MgHgSe2 in I-42d; HSE06 hybrid DFT; computed least direct gap 1.69 eV